Calculated properties

With PET-MAD, in a cluster expansion on structures that the potential relaxed and DFT didn't, we obtain for hafnium tin oxide (HfSnO4) in Cmmm, No. 65 (pair: Hf Sn) a chemical ordering energy from a cluster expansion fitted to a machine-learning potential of 5 meV/atom.